DFT results

crystal, symmetry, theory, remark, result
beta-Sr2GeN2, -, r2SCAN + spin-orbit coupling, "The undoped crystal's own electrons and holes change the coefficient by 10 μV/K or more up to 10²⁰ per cm³ at 300 K, up to 10²⁰ at 600 K and up to 10²⁰ at 900 K, and the second set's often at heavier doping and lower temperature too. Those values, of which some even have their sign reversed, hang on the overlap, and on giving electrons and holes the same relaxation time. r2SCAN can close a real gap. HSE06 gives these bands a gap of 0.01 eV", Seebeck tensor component S_cc at 600 K without doping -11 μV K⁻¹; Seebeck tensor component S_cc at 900 K without doping -10 μV K⁻¹
AgAlSnSe4, I-4, r2SCAN + spin-orbit coupling, -, intrinsic Seebeck coefficient at 900 K -672 μV K⁻¹
BaZnPb, P63/mmc, r2SCAN + spin-orbit coupling, "The undoped crystal's own electrons and holes change the coefficient by 10 μV/K or more up to 10²⁰ per cm³ at 300 K, up to 10²⁰ at 600 K and up to 10²¹ at 900 K, and the second set's often at heavier doping and lower temperature too. Those values, of which some even have their sign reversed, hang on the overlap, and on giving electrons and holes the same relaxation time. r2SCAN can close a real gap", intrinsic Seebeck coefficient at 300 K -30 μV K⁻¹; intrinsic Seebeck coefficient at 600 K -47 μV K⁻¹; intrinsic Seebeck coefficient at 900 K -53 μV K⁻¹
MgSiAsP, Cc, r2SCAN + spin-orbit coupling, -, "intrinsic S(900 K) along the σ_max axis -316 μV K⁻¹; undoped Seebeck coefficient along the second-best conducting direction at 900 K -400 μV K⁻¹; thermopower S at 900 K (undoped, direction of third-highest electrical conductivity) -446 μV K⁻¹"
alpha-HgI2, -, r2SCAN + spin-orbit coupling, -, intrinsic Seebeck coefficient along the a axis at 600 K -650 μV K⁻¹; intrinsic Seebeck coefficient along the a axis at 900 K -474 μV K⁻¹; Seebeck tensor component S_cc at 600 K without doping -770 μV K⁻¹; Seebeck tensor component S_cc at 900 K without doping -576 μV K⁻¹
AgSbTeO6, P-31c, r2SCAN + spin-orbit coupling, "The undoped crystal's own electrons and holes change the coefficient by 10 μV/K or more up to 10¹⁸ per cm³ at 600 K and up to 10²⁰ at 900 K, and the second set's often at heavier doping and lower temperature too. Those values, of which some even have their sign reversed, hang on the gap, and on giving electrons and holes the same relaxation time. r2SCAN usually makes a gap too narrow. HSE06 gives these bands a gap of 1.85 eV", intrinsic Seebeck coefficient at 600 K -363 μV K⁻¹; intrinsic Seebeck coefficient at 900 K -262 μV K⁻¹
CdAsP, I212121, r2SCAN + spin-orbit coupling, "The undoped crystal's own electrons and holes change the coefficient by 10 μV/K or more up to 10¹⁸ per cm³ at 900 K, and the second set's often at heavier doping and lower temperature too. Those values hang on the gap, and on giving electrons and holes the same relaxation time. r2SCAN usually makes a gap too narrow. HSE06 gives these bands a gap of 1.16 eV", "intrinsic Seebeck coefficient along the a axis at 600 K -402 μV K⁻¹; intrinsic Seebeck coefficient along the a axis at 900 K -286 μV K⁻¹; b-axis Seebeck coefficient α_b (undoped, T = 600 K) -5 μV K⁻¹; b-axis Seebeck coefficient α_b (undoped, T = 900 K) -71 μV K⁻¹; Seebeck tensor component S_cc at 600 K without doping -173 μV K⁻¹; Seebeck tensor component S_cc at 900 K without doping -143 μV K⁻¹"
La2Cu2O2SeS, P4mm, r2SCAN + spin-orbit coupling, -, intrinsic Seebeck coefficient at 900 K -378 μV K⁻¹